{"formula": "As2InK2Li", "sg": "Cmce", "case": "As monovacancy, 8f (0, 0.1, 0.23), growth conditions giving the lowest defect formation energy", "xc": "r²SCAN+rVV10 with HSE06 band edges", "remark": "further charges may be stable", "formation energy at the VBM for charge state +3 [eV]": 0.69, "formation energy at the VBM for charge state +2 [eV]": 0.28, "formation energy at the VBM for charge state +1 [eV]": 0.16, "formation energy at the VBM for charge state 0 [eV]": 1.20, "formation energy at the VBM for charge state -1 [eV]": 2.44}
{"formula": "HfAsH", "sg": "P-6m2", "case": "(10-10) surface", "xc": "r²SCAN+rVV10", "surface energy γ [J m-2]": 2.15}
{"formula": "NiAlGe", "sg": "F-43m", "case": "(110) surface, 7.9 Å film", "xc": "DFT-PBEsol", "remark": "doubtful", "mean density of states in a window of roughly ±0.2 eV centred on EF [states/eV per atom]": 0.612}
{"formula": "Tl2ScInF6", "sg": "R-3", "xc": "r²SCAN shifted to the HSE06 gap", "refractive index in the long-wavelength limit": 1.89, "high-frequency dielectric constant ε∞": 3.56, "n at 589 nm": 1.96, "long-wavelength birefringence": 0.128, "refractive-index anisotropy at 589 nm": 0.177, "Abbe number Vd": 16}
{"formula": "Pt3Sr", "sg": "R-3m", "xc": "DFT-r2SCAN", "reflectance at a wavelength of 450 nm [%]": 55, "reflectance at a wavelength of 550 nm [%]": 61, "reflectance at a wavelength of 633 nm [%]": 63, "reflectance at a wavelength of 650 nm [%]": 63}
{"formula": "O9Te2V2", "sg": "P2_1/c", "case": "Cl dopant on an O site, 4e (0.19, 0.64, 0.95)", "xc": "r²SCAN with HSE06 band edges", "zero-phonon line (ZPL) for hole capture at q = 0 [eV]": 2.14, "Franck–Condon shift for hole capture at charge 0 [eV]": 0.66, "⟨ħω⟩ (h⁺ capture, initial q = 0) [meV]": 69, "Huang–Rhys factor (lower bound) for hole capture in the 0 charge state": 9.6, "classical barrier for nonradiative hole capture in charge state 0 [eV]": 0.83, "peak emission energy Eem for hole capture at charge 0 (if radiative) [eV]": 1.48}
{"formula": "AsCuGeZr", "sg": "P4/nmm", "xc": "DFT-r2SCAN", "C_abs/V of a small sphere in water (400–700 nm) [μm²/μm³]": 13, "C_abs/V of a small sphere in water (700–1350 nm) [μm²/μm³]": 4.5}
{"formula": "AuBiOSe", "sg": "P2_1", "xc": "DFT-r2SCAN", "electron effective mass mn* (density of states) [m_0]": 0.86, "effective conduction band density of states (300 K) [cm⁻³]": 2e+19, "splitting between the lowest and second-lowest conduction bands [eV]": 0.16, "effective mass (holes) [m_0]": 1.4, "m*_DOS,h [m_0]": 2.9, "effective density of states in the valence band at 300 K [cm⁻³]": 1.3e+20}